Computed values

## LaZr4Zn5 [P4/mmm]
r2SCAN meta-GGA results
colour CIELAB (L*): 80
colour CIELAB (a*): -2
colour CIELAB (b*): 0.00
colour CIELAB (C*): 2

## Y2Rh3Pt [R-3m]
r2SCAN meta-GGA results
colour CIELAB (L*): 83
colour CIELAB (a*): 2
colour CIELAB (b*): 0.00
colour CIELAB (C*): 2

## Hf3Rh4Ge2Si2 [Immm]
r2SCAN meta-GGA results
colour CIELAB (L*): 76
colour CIELAB (a*): 0.00
colour CIELAB (b*): 0.00
colour CIELAB (C*): 1

## AuZn2 [Cmcm]
r2SCAN meta-GGA results
colour CIELAB (L*): 89
colour CIELAB (a*): 0.00
colour CIELAB (b*): 3
colour CIELAB (C*): 3

## CaPd12 [P6/mmm]
r2SCAN meta-GGA results
colour CIELAB (L*): 82
colour CIELAB (a*): 1
colour CIELAB (b*): 2
colour CIELAB (C*): 2

## Ba3Au4In4 [I-43m]
r2SCAN meta-GGA results
colour CIELAB (L*): 78
colour CIELAB (a*): -6
colour CIELAB (b*): -3
colour CIELAB (C*): 7

## Y2RuF2 [I4/mmm]
r2SCAN meta-GGA results
colour CIELAB (L*): 74
colour CIELAB (a*): -6
colour CIELAB (b*): 16
colour CIELAB (C*): 17

## YGa2Ge [P4/mmm]
r2SCAN meta-GGA results
colour CIELAB (L*): 86
colour CIELAB (a*): -1
colour CIELAB (b*): -2
colour CIELAB (C*): 2

## Sc3HfP4 [Cmmm]
r2SCAN meta-GGA results
colour CIELAB (L*): 69
colour CIELAB (a*): -3
colour CIELAB (b*): -3
colour CIELAB (C*): 4

## Pd3Ag [Cmmm]
r2SCAN meta-GGA results
colour CIELAB (L*): 84
colour CIELAB (a*): 0.00
colour CIELAB (b*): 4
colour CIELAB (C*): 4

## FrPtP [P21/c]
r²SCAN+rVV10 results
colour CIELAB (L*): 67
colour CIELAB (a*): 1
colour CIELAB (b*): 3
colour CIELAB (C*): 3

## ScHfW4 [F-43m]
r2SCAN meta-GGA results
colour CIELAB (L*): 82
colour CIELAB (a*): -3
colour CIELAB (b*): -2
colour CIELAB (C*): 3

## TiPd2Zn [Fm-3m]
r2SCAN meta-GGA results
colour CIELAB (L*): 76
colour CIELAB (a*): -2
colour CIELAB (b*): 9
colour CIELAB (C*): 9

## Sc2Co [I4/mmm]
r2SCAN meta-GGA results
colour CIELAB (L*): 74
colour CIELAB (a*): 4
colour CIELAB (b*): 4
colour CIELAB (C*): 6

## Y4Rh7Bi6 [Im-3m]
r2SCAN meta-GGA results
colour CIELAB (L*): 75
colour CIELAB (a*): 2
colour CIELAB (b*): 2
colour CIELAB (C*): 3

## MgIr3B2 [P6/mmm]
r2SCAN meta-GGA results
colour CIELAB (L*): 73
colour CIELAB (a*): -2
colour CIELAB (b*): -2
colour CIELAB (C*): 3

## FeB4 [Immm]
r2SCAN meta-GGA results
colour CIELAB (L*): 66
colour CIELAB (a*): 5
colour CIELAB (b*): -5
colour CIELAB (C*): 7

## Ca2Ag4InAl3 [P-4m2]
r2SCAN meta-GGA results
colour CIELAB (L*): 89
colour CIELAB (a*): -5
colour CIELAB (b*): 10
colour CIELAB (C*): 11

## CaIn6Sn5 [Immm]
r2SCAN meta-GGA results
colour CIELAB (L*): 93
colour CIELAB (a*): 0.00
colour CIELAB (b*): -1
colour CIELAB (C*): 1

## Hf3TaB4 [Pm]
r2SCAN meta-GGA results
colour CIELAB (L*): 73
colour CIELAB (a*): -1
colour CIELAB (b*): 1
colour CIELAB (C*): 2

## Mg6IrZn12 [R-3]
r2SCAN meta-GGA results
colour CIELAB (L*): 88
colour CIELAB (a*): 0.00
colour CIELAB (b*): 2
colour CIELAB (C*): 2

## Fe2RhPd [P4/mmm]
r2SCAN meta-GGA results
colour CIELAB (L*): 80
colour CIELAB (a*): 0.00
colour CIELAB (b*): -1
colour CIELAB (C*): 1

## Nb3Mo3B4 [Amm2]
r2SCAN meta-GGA results
colour CIELAB (L*): 79
colour CIELAB (a*): -1
colour CIELAB (b*): 1
colour CIELAB (C*): 1

## TaPd4Au4 [I4/mmm]
r2SCAN meta-GGA results
colour CIELAB (L*): 83
colour CIELAB (a*): 1
colour CIELAB (b*): 3
colour CIELAB (C*): 3